Calculated properties

SrAs (space group P-62m) / DD-RSH-CAM with spin-orbit coupling / calculated band gap: 0.8 eV
a-Nb₂O₅, Niᵢ, site average / r²SCAN (remark: the same calculation in HSE06 failed its lab check; a learned potential made the glass) / E(3+/2+) - E_VBM: 0.82 eV / E(2+/+) - E_VBM: 2.63 eV / E(+/0) - E_VBM: 3.22 eV / E(4+/2+) - E_VBM: 0.57 eV